Calculated properties

With r2SCAN+rVV10, we obtain for cubic perovskite RbCaBr3 a unit cell volume of 178.4 Å³, a number of atoms in the cell of 5 and a volume per atom of 35.67 Å³.
With r2SCAN, we obtain for Ta2Nb5 (I4/mmm, #139) a unit cell volume of 252.3 Å³, a number of atoms in the cell of 14 and a volume per atom of 18.02 Å³.
Calculations on In3GaSe3S (Cm, #8) with HSE06+D3(BJ) yield a conventional cell volume of 420.5 Å³ and a number of atoms in the cell of 16.
With PBE, we obtain for Pr4Fe3Sb8 (I-42m, #121) a unit cell volume (Z = 2) of 776.7 Å³ and a volume per atom of 25.89 Å³.
With HSE06, we obtain for In4NAs2Bi (P3m1, #156) a cell volume V of 216.0 Å³ and a number of atoms in the cell of 8.
With r2SCAN, we obtain for Ag3Au2In (C2/m) a cell volume of 216.2 Å³ and a number of formula units Z of 2.
With PBEsol, we obtain for Ti2MoNi (Cmmm, #65) (remark: doubtful: it relaxed to a cell whose proportions differ from the given one's by over 8%) a volume of the conventional unit cell (8 atoms) of 114.0 Å³.
Calculations on Zr5IrC3 (P4/mmm) with r2SCAN yield a unit-cell volume of 139.0 Å³, a number of formula units Z of 1 and a volume per atom of 15.44 Å³.